When Ir3 Rh3 W2 (space group P-6m2, no. 187) is calculated with r²SCAN, the cell volume is 113.9 Å³ and the number of formula units Z is 1. When Ca1 Ga1 In1 O4 (space group Pnma, no. 62) is calculated with HSE, the cell volume (Z = 4) is 369.9 Å³.